DFT results

With HSE06+D3(BJ), we obtain for SnCu₂Cl₆ in R3 ((0001) plane strained biaxially by +3%) a lowest q = 0 optical phonon frequency ν_opt (minus sign if imaginary) of 61.66 cm-1.